Calculated properties

Sn3STe2 in Cm, #8 by GGA-PBEsol => incompressibility 43 GPa
cubic antiperovskite Sr3GeO by r²SCAN+rVV10 => incompressibility 53 GPa
Zn2ZrSc3 in P4/mmm, #123 by r²SCAN => incompressibility 77 GPa
La2Rh2AsPO2 in P4mm by r²SCAN => incompressibility 100 GPa
InLuO3 in R3c, #161 by MACE-MPA-0 (machine-learned potential) => incompressibility 161 GPa
Sr2MnAlO6 in Fm-3m by r²SCAN+U => incompressibility 180 GPa
ordered Bi2PSe1.5S0.5 in Cm, #8 by PET-OMAD-S (machine-learned potential) => incompressibility 38 GPa
Rh3GaO6 in Pc, #7 by r²SCAN => incompressibility 244 GPa